hexagonal BaPt (P6_3/mmc); PBEsol + SOC; superconducting temperature at other mu star (0.10): 0.00 K; superconducting temperature at other mu star (0.16): 0.00 K